Calculated properties

1. Fr4RhO5 [I4]: DFT (r2SCAN) me* 16.00 m_e